Calculated properties

r2SCAN run on Ti6Ga5Al in C2/m finished: net magnetic moment = 0.00 μB per formula unit
r2SCAN+rVV10 run on PbTh3Si4O16 in P-4m2 finished: net magnetic moment = 0.00 μB per formula unit
PBE run on NaNdO2 in I41/amd (remark: other calculations of this phase find no net moment) finished: net magnetic moment = 3.0 μB per formula unit
HSE06 run on W2Se3S in P63/mmc finished: net magnetic moment = 0.00 μB per formula unit
r2SCAN run on Sc3Ir4Zn in P4/mmm finished: net magnetic moment = 0.00 μB per formula unit
r2SCAN+rVV10 run on LaNbV2Se5 in P21 finished: net magnetic moment = 0.00 μB per formula unit
LDA run on Zr2Co2Ag in C2/m (remark: another spin order may be lower) finished: net magnetic moment = 0.60 μB per formula unit
r2SCAN+U run on NaGaV2Cl6 in P312 finished: net magnetic moment = 0.00 μB per formula unit
r2SCAN+U+rVV10 run on FeCl3 in Fddd (remark: the magnetic order is undecided) finished: net magnetic moment = 5.0 μB per formula unit
r2SCAN run on Rb4PdZnSb2 in C2/m finished: net magnetic moment = 0.00 μB per formula unit
PBEsol run on ReBe16B6 in Fd-3m finished: net magnetic moment = 0.00 μB per formula unit
LDA run on SrRuO3 in I4/mcm finished: net magnetic moment = 1.33 μB per formula unit